formula  space group  theory  remark  result
amorphous Ni64B36  -  r²SCAN  a learned potential made the glass  Fermi-level density of states 0.44 per eV per atom; bare linear-in-T coefficient of the electronic specific heat 1.2 ×10⁻⁴ k_B/K per atom
Ag2CrF5  Immm, orthorhombic  r²SCAN+U  -  heat capacity at 50 K and constant volume 52.8 J/(mol K); heat capacity at 100 K and constant volume 100.8 J/(mol K); heat capacity at 200 K and constant volume 151.2 J/(mol K); heat capacity at 298 K and constant volume 172.8 J/(mol K); heat capacity at 600 K and constant volume 192.0 J/(mol K); heat capacity at 1000 K and constant volume 196.8 J/(mol K)
PbMnOsO6  P-31c, trigonal  r²SCAN+U  -  hull distance 17 meV per atom; DOS(E_F) 0.23 per eV per atom; bare Sommerfeld coefficient 4.95 mJ/(mol K²); calculated density 7.71 g cm⁻³; formation energy with SOC -1.431 eV/atom
Cr3RhIr2  Imma, orthorhombic  r²SCAN  -  energy of cohesion 5.23 eV/atom; DOS(E_F) 1.13 per eV per atom; bare Sommerfeld coefficient 16.02 mJ/(mol K²); calculated density 13.08 g cm⁻³; formation energy with SOC -0.209 eV/atom